At the rVV10 level, CH7P7O4 (space group Pc) (P = 4.5 GPa) (remark: doubtful) shows a mean electron effective mass of 1.70 m_e.
At the r2SCAN+U level, FeAsO4 (ferric arsenate) (space group P-1) shows a net magnetic moment of 0.00 μB/atom.
At the DFT (r2SCAN) level, ScCo2B4 (space group Immm) shows a colour CIELAB (L*) of 77, a colour CIELAB (a*) of -3, a colour CIELAB (b*) of 3 and a colour CIELAB (C*) of 4.
According to DFT (r2SCAN), SrMoF6 (space group C2/m) (-0.75% equibiaxial strain in (100)) (remark: doubtful: it relaxed to a cell whose proportions differ from the given one's by over 8%) has a volume of 14.0 Å³/atom.
According to DFT (r2SCAN), YPd2Ge2 (space group I4/mmm) (+1% strain along [100], no Poisson relaxation) has a lowest optical phonon at the zone centre (negative if imaginary) of 72.52 cm⁻¹.
According to DFT (r2SCAN), FrBeF3 (space group Pnma) has a hole mass (along b) of 3.4 m_e, a hole mass (along a) of 7.7 m_e and a hole mass (along c) of 24 m_e.
According to r2SCAN+rVV10 with HSE06 band edges, a Si atom occupying a Sb lattice site (SiSb) in BaSb2F12 (barium hexafluoroantimonate) (space group P-1) (remark: further charges may be stable) has a transition level above valence band (0/-1) of 4.31 eV and a transition level below conduction band (0/-1) of 3.08 eV.
According to r2SCAN+rVV10, Fr2TlSbBr6 (space group Fm-3m) has a mean electron effective mass of 0.29 m_e.